DFT (PBEsol) run on ordered SrZr0.5Ti0.5O3 (space group C2/m) finished: electron effective mass = 0.70 m_e
r2SCAN+rVV10 run on SnSe2 (space group Fd-3m) finished: elastic constant (C11) = 63.3 GPa, elastic constant (C12) = 28.5 GPa, elastic constant (C44) = 32.3 GPa